1. BiIrTi6 in #200, ε_biax = +1.5% in the (001) plane: HSE06 hybrid DFT electronic density of states near the Fermi level (within about 0.2 eV) 0.442 states/eV per atom, E_strained − E_unstrained 6.535 meV per atom, mean in-plane normal stress in the tension-positive convention 4.076 GPa
2. ZrScMg (001) surface in #129, thickness t = 13.4 Å: r2SCAN meta-GGA electronic density of states near the Fermi level (within about 0.2 eV) 1.191 states/eV per atom
3. Sc2SbSe in #59: r2SCAN meta-GGA electronic density of states near the Fermi level (within about 0.2 eV) 0.436 states/eV per atom, modulus of rigidity (Hill average) 48.11 GPa, polycrystalline Young's modulus (Hill) 118.9 GPa, Poisson's ratio from the Hill-averaged bulk and shear moduli 0.236, longitudinal sound velocity vl (polycrystalline) 5.194 km s⁻¹, transverse sound velocity vt of the polycrystalline aggregate 3.054 km s⁻¹
4. AlRuZr in #189: HSE06 hybrid DFT electronic density of states near the Fermi level (within about 0.2 eV) 0.584 states/eV per atom